{"compound": "Mg3Cd4S2Se5", "space_group": "R3m", "method": "PET-OMAD-S (machine-learned potential)", "unit-cell volume (hexagonal axes) [Å³]": 1103, "number of formula units Z": 3, "volume per atom [Å³]": 26.26}
{"compound": "3R-MoS2", "space_group": "R3m", "method": "r2SCAN+D3(BJ)", "unit-cell volume (hexagonal axes) [Å³]": 160.3, "number of formula units Z": 3, "volume per atom [Å³]": 17.81}
{"compound": "Al2As3In2Sb", "space_group": "R3m", "method": "PET-OMAD-S (machine-learned potential)", "unit-cell volume (hexagonal axes, 24 atoms) [Å³]": 650.2}
{"compound": "MgHf", "space_group": "Pmmn", "method": "r2SCAN", "unit-cell volume [Å³]": 178.6, "number of formula units Z": 4}
{"compound": "Cd3SnS2TeSe", "space_group": "Pmm2", "method": "PET-OMat-S (machine-learned potential)", "unit-cell volume (Z = 1) [Å³]": 195.9, "volume per atom [Å³]": 24.49}
{"compound": "Co", "space_group": "Fm-3m", "method": "revPBE", "unit-cell volume [Å³]": 44.49, "number of atoms in the cell": 4}
{"compound": "Hf2MoSi2", "space_group": "P4/mbm", "method": "PET-OMat-S (machine-learned potential)", "unit-cell volume [Å³]": 167.4, "number of atoms in the cell": 10}
{"compound": "HfVSi4", "space_group": "Amm2", "method": "PBE", "unit-cell volume (Z = 2) [Å³]": 178.5, "volume per atom [Å³]": 14.88}
{"compound": "L12 Cu3Fe", "method": "PBE", "remark": "not the ground state", "unit-cell volume [Å³]": 48.97, "number of atoms in the cell": 4, "volume per atom [Å³]": 12.24}
{"compound": "Ge3Si", "space_group": "Pmma", "method": "PBEsol", "unit-cell volume (8 atoms) [Å³]": 176.0}
{"compound": "tantalum diselenide", "space_group": "C2/m", "method": "PBE", "unit-cell volume [Å³]": 307.8, "number of atoms in the cell": 12, "volume per atom [Å³]": 25.65}
{"compound": "Bi4TeSe3", "space_group": "R-3m", "method": "PBEsol", "unit-cell volume (hexagonal axes) [Å³]": 676.3, "number of atoms in the cell": 24}
{"compound": "Ca2CuO2Br2", "space_group": "I4/mmm", "method": "PBE", "unit-cell volume (14 atoms) [Å³]": 293.6}
{"compound": "TaW2", "space_group": "Fd-3m", "method": "MACE-MPA-0 (machine-learned potential)", "unit-cell volume (Z = 8) [Å³]": 417.1, "volume per atom [Å³]": 17.38}
{"compound": "MoSeTe", "space_group": "P2_1/m", "method": "PBE+D3(BJ)", "unit-cell volume [Å³]": 270.9, "number of formula units Z": 4}
{"compound": "AlGa3In2Sb6", "space_group": "Pmm2", "method": "PBEsol", "unit-cell volume (12 atoms) [Å³]": 367.4, "volume per atom [Å³]": 30.62}